Simulation summary

Crystal; Space group; Case; Theory; Remark; Result
tetragonal NbTaN; P4/nmm, No. 129; -; PET-OMat-S (machine-learned potential); without LO-TO splitting; highest-frequency Γ mode without LO–TO splitting 576 cm⁻¹
monoclinic V2AlCoO8; Cm, No. 8; spin polarization neglected; DFT-r2SCAN; -; "calculated density 4.12 g/cc; cohesive energy 5.76 eV atom⁻¹"
tetragonal VNi2O4F; I4_1/amd, No. 141; -; a study of an altermagnet's splitting in HSE06 (with r2SCAN+U's k-mesh correction); -; mean altermagnetic spin-splitting energy calculated with the HSE06 hybrid functional 0.072 eV
hexagonal Pd6PrSi4; P-6m2, No. 187; (11-22) facet; DFT-r2SCAN; -; workfunction 3.9 eV
Na-doped SnO (10^19.63 cm⁻³) grown at 700 °C with an anion share of 1; -; -; r2SCAN; -; "log₁₀ of the free-hole density nh in cm⁻³ 19.65; log10 of the compensating charge concentration in cm⁻³ 14.13; base-10 logarithm of the equilibrium solubility in cm⁻³ 20.13; chemical-potential supersaturation -0.166 eV"
rhombohedral AuLu3Rb2O6; R-3m, No. 166; -; PBEsol, quasi-harmonic to first order; -; "mean linear thermal expansivity at 300 K calculated with the PBEsol functional 10.6 10⁻⁶/K; average linear thermal expansion coefficient from 300 to 1000 K calculated with PBEsol 11.6 10⁻⁶/K; average Grüneisen parameter at 300 K (PBEsol) 1.38"
InTe; Fm-3m; -; DFT-PBE; -; total magnetic moment per atom 0.0 Bohr magnetons per atom
tetragonal MoW2Si6; I4/mmm, No. 139; (110) facet, 9.1 Å slab; PET-OMat-S (machine-learned potential); -; E_surf 2.0 J m⁻²
tetragonal SnPtLa; I4_1md, No. 109; -; DFT-r2SCAN; -; "G 19 GPa; elastic modulus (E) 54 GPa"
alpha-Hf; -; biaxially strained by +2% in the (0001) plane, cell otherwise fixed; AM05; -; "density of states N(E) averaged over approximately EF ± 0.2 eV 0.785 states/eV per atom; ⟨vF⟩ 4.046 10⁵ m/s; strain energy 13.64 meV per atom; average in-plane normal stress (+ tensile, − compressive) 4.952 GPa"
Si12O23; P1; -; an optimally tuned hybrid (PBE-based); -; "calculated difference between the minimum direct gap and the fundamental gap with the optimally tuned hybrid functional 0.00 eV; tuned short-range exact-exchange mixing parameter 51.8 %; Wannier spread Ω of the orbital used for tuning 2.33 Å²"
tetragonal Ba2SeO; P4/mmm, No. 123; -; DFT-PBEsol; -; "calculated density 5.247 g/cc; average nearest-neighbor distance 3.079 Å; average distance from O to its 6 nearest neighbors 3.081 Å; average distance from Se to its 6 nearest neighbors 3.081 Å"
tetragonal Al2CuLiS4; I-4, No. 82; -; DFT-PBE; -; "calculated density 2.71 g/cc; cohesive energy 4.08 eV atom⁻¹"
WMoCSi; P3m1; -; PET-MAD-S 1.6 (machine-learned potential); -; volume per atom 12 Å^3/atom
orthorhombic LiBiC2O6; Pmc2_1, No. 26; -; DFT-r2SCAN; -; volume per atom 12 Å^3/atom
tetragonal LaLiSbAs; P4/nmm, No. 129; -; PBEsol, harmonic; -; "lowest Γ-point optical phonon frequency (PBEsol, negative if imaginary) 60 cm⁻¹; ω_max(Γ) (PBEsol, no NAC) 402 cm⁻¹; PBEsol-calculated frequency of the lowest-lying cell-doubling phonon (negative for an unstable mode) 37 cm⁻¹; most negative imaginary-mode wavenumber calculated with the PBEsol functional (0 if none) 0 cm⁻¹; maximum phonon frequency (PBEsol) 405 cm⁻¹; PBEsol mean phonon frequency ⟨ω⟩ 174 cm⁻¹"